Calculated properties

We ran r2SCAN+rVV10 on BiLa2K3S6 (C2/m) and found that its ∂Eg/∂p is -46.7 meV/GPa, its computed band gap volume deformation potential is 1.99 eV, its computed derivative of the smallest direct gap with respect to ln V is 1.69 eV and its K is 42.5 GPa.
We ran r²SCAN on Ti2CaO5 (Cmcm) and found that its ∂Eg/∂p is 20.7 meV/GPa, its computed band gap volume deformation potential is -3.02 eV, its computed derivative of the smallest direct gap with respect to ln V is -0.26 eV and its K is 146 GPa.